First-principles data

Formula	Space group	Functional	Cell volume V [Å³]	Number of formula units Z	Volume per atom [Å³]
HfMoPtS₆	No. 156	r2SCAN+D3(BJ)	176.3	1	19.58